| compound | space group | method | average distance from the P site to its 4 nearest neighbors [Å] |
|---|---|---|---|
| Ga2Al3P5 | Cm | PBEsol | 2.364 |